| Formula | Space group | System | Functional | Remark | Result |
|---|---|---|---|---|---|
| beta-trisilicon tetranitride | - | (Si_{N} + B_{Si}) complex | r2SCAN meta-GGA | B_Si–Si_N can rearrange into a lower defect | transition level above valence band (+2/+1) 0.84 eV |
| BaInGaF6 | P3m1 | F vacancy, site 3d at 0.51 0.49 0.9 | r2SCAN with HSE06 band edges | - | transition level above valence band (0/-1) 2.54 eV; transition level below conduction band (0/-1) 2.27 eV |
| zeta-niobia | - | C_{O} defect, on the 8f position with (x, y, z) = (0.11, 0.45, 0.97) | r2SCAN with HSE06 band edges | - | transition level above valence band (+4/+1) 3.09 eV; transition level below conduction band (+4/+1) 0.98 eV |
| cadmium diphosphide | Pna2₁ | V_{Cd} defect | r2SCAN with HSE06 band edges | further charges may be stable | transition level above valence band (0/-1) 0.21 eV; transition level below conduction band (0/-1) 1.91 eV; transition level above valence band (-1/-2) 0.57 eV; transition level below conduction band (-1/-2) 1.54 eV |
| YSbSe₃ | P2₁/m | Mg_{Y} defect | DD-RSH-CAM | - | transition level above valence band (0/-1) 0.04 eV; transition level below conduction band (0/-1) 1.42 eV |
| sodalite-type Mg₄P₆N₁₂S | - | As_{S} defect | r2SCAN with HSE06 band edges | - | transition level above valence band (+3/+1) 0.26 eV; transition level below conduction band (+3/+1) 6.10 eV; transition level above valence band (+1/0) 1.14 eV; transition level below conduction band (+1/0) 5.22 eV; transition level above valence band (0/-1) 2.41 eV; transition level below conduction band (0/-1) 3.94 eV |
| BaSi₆ON₈ | Imm2 | K_{Ba} defect | HSE06 hybrid DFT | further charges may be stable | transition level above valence band (0/-1) 0.70 eV; transition level below conduction band (0/-1) 4.93 eV |
| non-crystalline In$_{0.1429}$Ga$_{0.1429}$Zn$_{0.1429}$O$_{0.5714}$ | - | Pt interstitial, site-to-site average | HSE06 hybrid DFT | this method failed its lab check; a learned potential made the glass; only 2 of 6 sites gave a value | transition level above valence band (0/-1) 3.29 eV; transition level below conduction band (0/-1) -0.68 eV |
| ZnBeGe₂N₄ | I-4 | V_{Be} defect | r2SCAN with HSE06 band edges | further charges may be stable | transition level above valence band (-1/-2) 1.71 eV; transition level below conduction band (-1/-2) 2.12 eV |
| CdZnSe₂ | I-42d | Eu_{Cd} defect | r2SCAN+rVV10 with HSE06 band edges | - | transition level above valence band (+1/0) 0.62 eV; transition level below conduction band (+1/0) 1.28 eV |
| MgBeO₂ | Pna2₁ | N_{O} defect, Wyckoff site 4a, x = 0.11, y = 0.15, z = 0.43 | HSE06 hybrid DFT | - | transition level above valence band (0/-1) 2.76 eV; transition level below conduction band (0/-1) 3.79 eV |
| BaSrMgSi₂O₇ | P2₁ | Eu_{Sr} defect | HSE06 hybrid DFT | - | transition level above valence band (+1/0) 3.20 eV; transition level below conduction band (+1/0) 3.10 eV |
| Ga₂GeTe | I-42d | N_{Te} defect | r2SCAN+rVV10 with HSE06 band edges | - | transition level above valence band (0/-1) 0.01 eV; transition level below conduction band (0/-1) 1.12 eV |
| BaW₂TeO₉ | P2₁ | Te_{W} defect, Wyckoff site 2a, x = 0.28, y = 0.52, z = 0.26 | HSE06 hybrid DFT | - | transition level above valence band (+2/0) 0.97 eV; transition level below conduction band (+2/0) 3.64 eV; transition level above valence band (0/-2) 3.16 eV; transition level below conduction band (0/-2) 1.45 eV |
| aragonite calcium carbonate | Pnma | Cuᵢ defect | r2SCAN with HSE06 band edges | further charges may be stable | transition level above valence band (+2/+1) 1.38 eV; transition level below conduction band (+2/+1) 4.83 eV; transition level above valence band (+1/-1) 5.29 eV; transition level below conduction band (+1/-1) 0.92 eV |
| chalcopyrite AgGaS2 | I-42d | Mg on Ga's site | r2SCAN with HSE06 band edges | further charges may be stable | transition level above valence band (0/-1) 0.42 eV; transition level below conduction band (0/-1) 1.82 eV |
| Ba₃SrO₄ | Cmmm | V_{O} defect, crystallographic site 4i, (x, y, z) = (0, 0.26, 0) | HSE06 hybrid DFT | further charges may be stable | transition level above valence band (+2/+1) 2.33 eV; transition level below conduction band (+2/+1) 1.07 eV |
| RbTmP₄O₁₂ | P2₁/c | V_{O} defect, crystallographic site 4e, x/a = 0.16, y/b = 0.71, z/c = 0.1 | r2SCAN with HSE06 band edges | 4f levels left out | transition level above valence band (+2/+1) 1.72 eV; transition level below conduction band (+2/+1) 5.86 eV; transition level above valence band (+1/0) 2.06 eV; transition level below conduction band (+1/0) 5.51 eV; transition level above valence band (0/-1) 6.35 eV; transition level below conduction band (0/-1) 1.23 eV |
| gittinsite (CaZrSi₂O₇) | - | Al_{Si} defect | r2SCAN with HSE06 band edges | - | transition level above valence band (0/-1) 1.24 eV; transition level below conduction band (0/-1) 5.36 eV |
| CuAu-ordered GaAlN₂ | - | Si_{Al} defect | DD-RSH-CAM | - | transition level above valence band (+1/0) 4.75 eV; transition level below conduction band (+1/0) 0.05 eV |
| NdB3O6 | C2/c | B vacancy, site 4e at 0 0.78 0.25 | r2SCAN with HSE06 band edges | 4f levels left out | transition level above valence band (+3/+2) 0.06 eV; transition level below conduction band (+3/+2) 7.33 eV; transition level above valence band (+2/+1) 0.50 eV; transition level below conduction band (+2/+1) 6.88 eV; transition level above valence band (-2/-3) 3.24 eV; transition level below conduction band (-2/-3) 4.14 eV |
| BaMg(CO3)2 | R-3c | Ba on Mg's site | DD-RSH-CAM | - | transition level above valence band (+1/0) 1.80 eV; transition level below conduction band (+1/0) 7.27 eV; transition level above valence band (0/-1) 7.26 eV; transition level below conduction band (0/-1) 1.81 eV; transition level above valence band (-1/-2) 7.38 eV; transition level below conduction band (-1/-2) 1.68 eV |
| Sr2YAg5S6 | C2/m | Mg on Y's site | r2SCAN with HSE06 band edges | - | transition level above valence band (0/-1) 0.06 eV; transition level below conduction band (0/-1) 2.23 eV |
| Y₄GeTe₄ | C2/m | I_{Te} defect, crystallographic site 4i, (x, y, z) = (0.4, 0, 0.6) | HSE06 hybrid DFT | - | transition level above valence band (+1/0) 0.17 eV; transition level below conduction band (+1/0) 0.00 eV |
| β-Ga2O3 | C2/m | N on O's site next to Si on Ga's site | HSE06 hybrid DFT | N_O–Si_Ga(+5) is lower with its parts further apart; N_O–Si_Ga(+5) has rearranged away from the named sites; the host may rearrange around N_O–Si_Ga(+5); N_O–Si_Ga(+5) may not be converged | transition level above valence band (+5/+2) 0.77 eV; transition level below conduction band (+5/+2) 3.42 eV |
| CdZn₃Se₄ | P-4m2 | In_{Cd} defect | r2SCAN+rVV10 with HSE06 band edges | - | transition level above valence band (+1/0) 2.09 eV; transition level below conduction band (+1/0) 0.02 eV |
| YWN3 | C2/c | O on N's site, site 8f at 0.13 0.24 0.15 | HSE06 hybrid DFT | further charges may be stable | transition level above valence band (+1/0) 2.82 eV; transition level below conduction band (+1/0) 0.56 eV |
| glassy La₁₈.₁₈Si₁₈.₁₈O₆₃.₆₄ | - | electrons trapped by the film itself, averaged over sites | HSE06 hybrid DFT | this method failed its lab check; a learned potential made the glass | transition level above valence band (0/-1) 5.15 eV; transition level below conduction band (0/-1) 0.68 eV; transition level above valence band (-1/-2) 5.14 eV; transition level below conduction band (-1/-2) 0.69 eV; transition level above valence band (0/-2) 5.15 eV; transition level below conduction band (0/-2) 0.69 eV |
| Ge(SeO3)2 | Pa-3 | interstitial H | HSE06 hybrid DFT | - | transition level above valence band (+1/0) 3.46 eV; transition level below conduction band (+1/0) 1.63 eV; transition level above valence band (0/-1) 3.96 eV; transition level below conduction band (0/-1) 1.13 eV |
| Na₂CuH₃ | Cmce | V_{H} defect, on the 8f position with (x, y, z) = (0, 0.16, 0.95) | r2SCAN with HSE06 band edges | further charges may be stable | transition level above valence band (+1/0) 1.75 eV; transition level below conduction band (+1/0) 1.90 eV; transition level above valence band (0/-1) 2.58 eV; transition level below conduction band (0/-1) 1.06 eV |
| aluminium nitride | - | (Zr_{Al} + C_{N}) complex | HSE06 hybrid DFT | - | transition level above valence band (+3/+1) 0.03 eV; transition level below conduction band (+3/+1) 5.56 eV; transition level above valence band (+1/0) 1.14 eV; transition level below conduction band (+1/0) 4.46 eV; transition level above valence band (0/-1) 5.50 eV; transition level below conduction band (0/-1) 0.10 eV |
| BaPdS₂ | Cmcm | V_{Pd} defect | HSE06 hybrid DFT | - | transition level above valence band (0/-2) 0.91 eV; transition level below conduction band (0/-2) 0.28 eV |